DFT results

According to r2SCAN, harmonic, Ag4Cd2Al3 (space group R3m) has an upper bound over lower bound of the lowest forbidden phonon frequency range (DFT-r2SCAN, 1 if there is none) of 1, a DFT-r2SCAN zero point energy of 25.2 meV atom⁻¹ and a r2SCAN vibrational entropy at 298 K of 354.6 J/(mol K).